Calculated properties

## Mg2SrO3 (P-3m1, trigonal)
r2SCAN meta-GGA results
lowest optical phonon at the zone centre (negative if imaginary): 136.6 cm⁻¹
mean linear thermal expansion coefficient at 300 K: 12.93 10⁻⁶/K
thermal expansion coefficient across the c axis at 300 K: 13.64 10⁻⁶/K
thermal expansion coefficient along the c axis at 300 K: 11.51 10⁻⁶/K
mean Grüneisen parameter at 300 K: 1.749
heat capacity at constant pressure at 300 K: 124.50 J/(mol K)